1. B2 rhodium aluminide in Pm-3m, no. 221, negative charge carriers (e⁻): r2SCAN + spin-orbit coupling (remark: The undoped crystal's own electrons and holes change the coefficient by 10 μV/K or more up to 10²¹ per cm³ at 300 K, up to 10²¹ at 600 K and up to 10²¹ at 900 K, and the second set's often at heavier doping and lower temperature too. Those values hang on the overlap, and on giving electrons and holes the same relaxation time. HSE06 gives these bands no gap) thermoelectric power at 600 K and a carrier density of 1e+18 cm⁻³ -8 μV/K, thermoelectric power at 600 K and a carrier density of 1e+19 cm⁻³ -8 μV/K, thermoelectric power at 600 K and a carrier density of 1e+20 cm⁻³ -8 μV/K, thermoelectric power at 600 K and a carrier density of 1e+21 cm⁻³ -10 μV/K